rVV10 predicts that gamma-indium(II) selenide [R3m, no. 160] has a unit-cell volume (hexagonal axes, Z = 6) of 367.8 Å³ and a volume per atom of 30.65 Å³. DFT-r2SCAN gives orthorhombic dicalcium germanide a volume of the unit cell (12 atoms) of 333.5 Å³. DFT-PBEsol predicts that orthorhombic RuNbCN [Amm2, no. 38] has a conventional cell volume (Z = 4) of 165.2 Å³. EAM (force field) predicts that rhombohedral CuCo₃ [R3̄m, no. 166] has a unit cell volume (hexagonal axes, Z = 3) of 135.7 Å³.